Simulation summary

Q: What does DFT-r2SCAN give for PbP7 (P21/c)?
A: The field gradient Vzz (Pb) is -22.0 ×10²¹ V/m² and the field gradient's asymmetry (Pb) is 0.03.

Q: What does DFT-r2SCAN give for cubic Ca₆BiO₈ (#225)?
A: The field gradient Vzz (Ca) is 1.32 ×10²¹ V/m², the field gradient's asymmetry (Ca) is 0.47, the quadrupole coupling size (Ca) is 1.31 MHz, the highest NQR line (Ca) is 0.273 MHz and the field gradient Vzz (Bi) is 0.00 ×10²¹ V/m².

Task: estimate the r2SCAN+rVV10 result for orthorhombic C₁₀H₈N₆Se₂Zn (#64).
Answer: field gradient Vzz (Zn) -5.68 ×10²¹ V/m², field gradient's asymmetry (Zn) 0.08, quadrupole coupling size (Zn) 16.8 MHz, highest NQR line (Zn) 5.02 MHz, field gradient Vzz (Se) 53.5 ×10²¹ V/m² and field gradient's asymmetry (Se) 0.02

Q: What does DFT-r2SCAN give for monoclinic Pt₈Al₂Ge (#12)?
A: The field gradient Vzz (Al) is 2.24 ×10²¹ V/m², the field gradient's asymmetry (Al) is 0.29, the quadrupole coupling size (Al) is 7.94 MHz, the highest NQR line (Al) is 2.34 MHz and the field gradient Vzz (Ge) is -1.87 ×10²¹ V/m².

Q: What does DFT-r2SCAN give for hexagonal CsTlSc₂S₄ (#187)?
A: The field gradient Vzz (Cs) is -22.0 ×10²¹ V/m², the field gradient's asymmetry (Cs) is 0.00, the quadrupole coupling size (Cs) is 1.82 MHz, the highest NQR line (Cs) is 0.391 MHz, the field gradient Vzz (Tl) is -9.53 ×10²¹ V/m² and the field gradient's asymmetry (Tl) is 0.00.

Task: estimate the DFT-r2SCAN result for hexagonal Au₂InGa₂ (#194).
Answer: field gradient Vzz (In) 7.18 ×10²¹ V/m², field gradient's asymmetry (In) 0.00, quadrupole coupling size (In) 134 MHz, highest NQR line (In) 22.3 MHz, field gradient Vzz (Ga) -2.65 ×10²¹ V/m² and field gradient's asymmetry (Ga) 0.00

Q: What does r2SCAN+rVV10 give for tetragonal BaCaSnBr₆ (#102)?
A: The field gradient Vzz (Ba) is 3.89 ×10²¹ V/m², the field gradient's asymmetry (Ba) is 0.33, the quadrupole coupling size (Ba) is 22.2 MHz, the highest NQR line (Ba) is 11.3 MHz, the field gradient Vzz (Ca) is -0.65 ×10²¹ V/m² and the field gradient's asymmetry (Ca) is 0.21.

Task: estimate the r2SCAN+rVV10 result for rhombohedral YHIBr (#160).
Answer: field gradient Vzz (I) 11.4 ×10²¹ V/m², field gradient's asymmetry (I) 0.00, quadrupole coupling size (I) 189 MHz, highest NQR line (I) 56.7 MHz, field gradient Vzz (Br) 3.28 ×10²¹ V/m² and field gradient's asymmetry (Br) 0.00

Task: estimate the r2SCAN+rVV10 result for YGaSe2 (R-3m).
Answer: field gradient Vzz (Se) 2.55 ×10²¹ V/m² and field gradient's asymmetry (Se) 0.00

Task: estimate the DFT-r2SCAN result for hexagonal Ti₃SnB (#194).
Answer: field gradient Vzz (Ti) 6.91 ×10²¹ V/m², field gradient's asymmetry (Ti) 0.57, quadrupole coupling size (Ti) 41.3 MHz, highest NQR line (Ti) 8.55 MHz, field gradient Vzz (Sn) -2.88 ×10²¹ V/m² and field gradient's asymmetry (Sn) 0.00

Task: estimate the DFT-r2SCAN result for monoclinic Pd₆CuSb₂ (#12).
Answer: field gradient Vzz (Cu) 2.69 ×10²¹ V/m², field gradient's asymmetry (Cu) 0.84, quadrupole coupling size (Cu) 14.3 MHz, highest NQR line (Cu) 7.94 MHz, field gradient Vzz (Sb) 4.85 ×10²¹ V/m² and field gradient's asymmetry (Sb) 0.48

Q: What does DFT-r2SCAN give for monoclinic Pd₃InSb₂ (#11)?
A: The field gradient Vzz (In) is 5.02 ×10²¹ V/m², the field gradient's asymmetry (In) is 0.97, the quadrupole coupling size (In) is 93.7 MHz and the highest NQR line (In) is 14.4 MHz.

Q: What does DFT-r2SCAN give for rhombohedral TiTaC₂ (#166)?
A: The field gradient Vzz (Ti) is 0.52 ×10²¹ V/m², the field gradient's asymmetry (Ti) is 0.00, the quadrupole coupling size (Ti) is 3.11 MHz, the highest NQR line (Ti) is 0.666 MHz, the field gradient Vzz (Ta) is -2.01 ×10²¹ V/m² and the field gradient's asymmetry (Ta) is 0.00.

Task: estimate the r2SCAN+rVV10 result for Rb2InBr3 (C2/c).
Answer: field gradient Vzz (Rb) -1.59 ×10²¹ V/m², field gradient's asymmetry (Rb) 0.90, quadrupole coupling size (Rb) 5.12 MHz, highest NQR line (Rb) 2.88 MHz, field gradient Vzz (In) -6.74 ×10²¹ V/m² and field gradient's asymmetry (In) 0.04

Q: What does r2SCAN+rVV10 give for monoclinic Cs₃Bi₂ (#15)?
A: The field gradient Vzz (Bi) is 64.5 ×10²¹ V/m², the field gradient's asymmetry (Bi) is 0.98, the quadrupole coupling size (Bi) is 658 MHz and the highest NQR line (Bi) is 101 MHz.

Task: estimate the r2SCAN+rVV10 result for orthorhombic BaAuPuTe₃ (#63).
Answer: field gradient Vzz (Ba) -2.17 ×10²¹ V/m², field gradient's asymmetry (Ba) 0.00, quadrupole coupling size (Ba) 12.4 MHz and highest NQR line (Ba) 6.20 MHz

Q: What does r2SCAN+rVV10 give for C12H12MnN10O2S2 (P21/c)?
A: The field gradient Vzz (Mn) is -2.66 ×10²¹ V/m², the field gradient's asymmetry (Mn) is 0.75, the quadrupole coupling size (Mn) is 21.3 MHz, the highest NQR line (Mn) is 5.86 MHz, the field gradient Vzz (O) is -13.7 ×10²¹ V/m² and the field gradient's asymmetry (O) is 0.76.

Task: estimate the DFT-r2SCAN result for monoclinic Cs₂HAsO₄·2H₂O (#14).
Answer: field gradient Vzz (As) 10.2 ×10²¹ V/m², field gradient's asymmetry (As) 0.07, quadrupole coupling size (As) 76.5 MHz and highest NQR line (As) 38.3 MHz

Q: What does DFT-r2SCAN give for Ba4CaNb3O12 (Im-3m)?
A: The field gradient Vzz (Ba) is 1.60 ×10²¹ V/m², the field gradient's asymmetry (Ba) is 0.00, the quadrupole coupling size (Ba) is 9.13 MHz, the highest NQR line (Ba) is 4.57 MHz, the field gradient Vzz (Ca) is 0.00 ×10²¹ V/m² and the field gradient Vzz (Nb) is -21.3 ×10²¹ V/m².

Task: estimate the r2SCAN+U result for trigonal LaAlNpO₆ (#163).
Answer: field gradient Vzz (La) -9.70 ×10²¹ V/m², field gradient's asymmetry (La) 0.00, quadrupole coupling size (La) 48.3 MHz, highest NQR line (La) 10.4 MHz, field gradient Vzz (Al) -0.111 ×10²¹ V/m² and field gradient's asymmetry (Al) 0.00

Task: estimate the DFT-r2SCAN result for hexagonal CuSb (#194).
Answer: field gradient Vzz (Cu) -1.76 ×10²¹ V/m², field gradient's asymmetry (Cu) 0.00, quadrupole coupling size (Cu) 9.35 MHz, highest NQR line (Cu) 4.67 MHz, field gradient Vzz (Sb) 7.66 ×10²¹ V/m² and field gradient's asymmetry (Sb) 0.00

Q: What does DFT-r2SCAN give for rhombohedral Hf₂SnB (#166)?
A: The field gradient Vzz (Hf) is 8.36 ×10²¹ V/m², the field gradient's asymmetry (Hf) is 0.00, the quadrupole coupling size (Hf) is 681 MHz, the highest NQR line (Hf) is 146 MHz, the field gradient Vzz (Sn) is -33.3 ×10²¹ V/m² and the field gradient's asymmetry (Sn) is 0.00.

Q: What does DFT-r2SCAN give for monoclinic Sr₂(CN₂)Br₂ (#12)?
A: The field gradient Vzz (N) is 1.39 ×10²¹ V/m², the field gradient's asymmetry (N) is 0.20, the quadrupole coupling size (N) is 0.686 MHz, the highest NQR line (N) is 0.548 MHz, the field gradient Vzz (Br) is 1.88 ×10²¹ V/m² and the field gradient's asymmetry (Br) is 0.63.

Q: What does DFT-r2SCAN give for Ag2ClF (Cmce)?
A: The field gradient Vzz (Cl) is 6.99 ×10²¹ V/m², the field gradient's asymmetry (Cl) is 0.90, the quadrupole coupling size (Cl) is 13.8 MHz, the highest NQR line (Cl) is 7.79 MHz, the field gradient Vzz (F) is 4.96 ×10²¹ V/m² and the field gradient's asymmetry (F) is 0.63.

Q: What does DFT-r2SCAN give for orthorhombic ScRu₆Ga₅ (#65)?
A: The field gradient Vzz (Sc) is -0.15 ×10²¹ V/m², the field gradient's asymmetry (Sc) is 0.49, the quadrupole coupling size (Sc) is 0.798 MHz and the highest NQR line (Sc) is 0.167 MHz.

Task: estimate the DFT-r2SCAN result for orthorhombic Na₂Au₂SeS (#38).
Answer: field gradient Vzz (Se) -23.9 ×10²¹ V/m², field gradient's asymmetry (Se) 0.53, field gradient Vzz (S) -10.7 ×10²¹ V/m², field gradient's asymmetry (S) 0.53, quadrupole coupling size (S) 17.9 MHz and highest NQR line (S) 9.39 MHz

Q: What does r2SCAN+rVV10 give for trigonal RaMg₂Sb₂ (#164)?
A: The field gradient Vzz (Ra) is -8.24 ×10²¹ V/m², the field gradient's asymmetry (Ra) is 0.00, the field gradient Vzz (Mg) is -0.019 ×10²¹ V/m², the field gradient's asymmetry (Mg) is 0.00, the quadrupole coupling size (Mg) is 0.093 MHz and the highest NQR line (Mg) is 0.028 MHz.

Task: estimate the DFT-r2SCAN result for monoclinic CaPb₂UO₆ (#14).
Answer: field gradient Vzz (U) -29.2 ×10²¹ V/m² and field gradient's asymmetry (U) 0.13

Task: estimate the r2SCAN+rVV10 result for orthorhombic Fr₂NbNiS₄ (#70).
Answer: field gradient Vzz (Fr) -8.68 ×10²¹ V/m², field gradient's asymmetry (Fr) 0.73, field gradient Vzz (Ni) -17.3 ×10²¹ V/m², field gradient's asymmetry (Ni) 0.17, quadrupole coupling size (Ni) 67.7 MHz and highest NQR line (Ni) 34.0 MHz

Task: estimate the DFT-r2SCAN result for hexagonal Sc₂CS (#194).
Answer: field gradient Vzz (Sc) 0.19 ×10²¹ V/m², field gradient's asymmetry (Sc) 0.00, quadrupole coupling size (Sc) 1.01 MHz, highest NQR line (Sc) 0.216 MHz, field gradient Vzz (C) 0.31 ×10²¹ V/m² and field gradient's asymmetry (C) 0.00

Q: What does DFT-r2SCAN give for orthorhombic NbRuAs (#62)?
A: The field gradient Vzz (Nb) is -5.93 ×10²¹ V/m², the field gradient's asymmetry (Nb) is 0.36, the quadrupole coupling size (Nb) is 45.9 MHz, the highest NQR line (Nb) is 7.57 MHz, the field gradient Vzz (Ru) is -1.16 ×10²¹ V/m² and the field gradient's asymmetry (Ru) is 0.39.

Q: What does r2SCAN+rVV10 give for La6SbAs2Se3 (C2/m)?
A: The field gradient Vzz (Sb) is 1.56 ×10²¹ V/m², the field gradient's asymmetry (Sb) is 0.24, the quadrupole coupling size (Sb) is 20.5 MHz, the highest NQR line (Sb) is 6.08 MHz, the field gradient Vzz (As) is 1.14 ×10²¹ V/m² and the field gradient's asymmetry (As) is 0.12.